According to PBEsol, Ba4AsP (P4/mmm) (remark: without LO-TO splitting) has a highest phonon wavenumber at q = 0 (without LO–TO splitting) of 198 1/cm.
According to r2SCAN+rVV10, PbCN2 (Pnma) (remark: without LO-TO splitting) has a highest phonon wavenumber at q = 0 (without LO–TO splitting) of 2012 1/cm.
According to r2SCAN, Ca4N2Se (Cmcm) (remark: without LO-TO splitting) has a highest phonon wavenumber at q = 0 (without LO–TO splitting) of 517 1/cm.
At the PBEsol level, Sn3Ga3Sr2BaH3 (R3) (remark: without LO-TO splitting) shows a highest phonon wavenumber at q = 0 (without LO–TO splitting) of 1190 1/cm.
At the r2SCAN level, Pb3MgS4 (C2/m) (remark: without LO-TO splitting) shows a highest phonon wavenumber at q = 0 (without LO–TO splitting) of 261 1/cm.
At the r2SCAN level, AgVO5Se (Pbcm) (remark: has imaginary modes; without LO-TO splitting) shows a highest phonon wavenumber at q = 0 (without LO–TO splitting) of 971 1/cm.
At the SevenNet-l3i5 (machine-learned potential) level, Sb3Se2 (R-3m) (-2.4% biaxial strain in the (0001) plane) (remark: without LO-TO splitting) shows a highest phonon wavenumber at q = 0 (without LO–TO splitting) of 166 1/cm.
According to r2SCAN, HgMg3S4 (P-43m) (at 3 GPa) (remark: without LO-TO splitting) has a highest phonon wavenumber at q = 0 (without LO–TO splitting) of 377 1/cm.
According to r2SCAN, triclinic W2La2O9 (remark: without LO-TO splitting) has a highest phonon wavenumber at q = 0 (without LO–TO splitting) of 915 1/cm.
According to r2SCAN, Hg5Se4Te (R3m) (-2.4% uniaxial strain along [0001]) (remark: without LO-TO splitting) has a highest phonon wavenumber at q = 0 (without LO–TO splitting) of 175 1/cm.
According to r2SCAN+U, BaFe(SeO4)2 (P-1) (remark: without LO-TO splitting) has a highest phonon wavenumber at q = 0 (without LO–TO splitting) of 885 1/cm.
At the SevenNet-l3i5 (machine-learned potential) level, Ru2BaBP (I4mm) (remark: without LO-TO splitting) shows a highest phonon wavenumber at q = 0 (without LO–TO splitting) of 555 1/cm.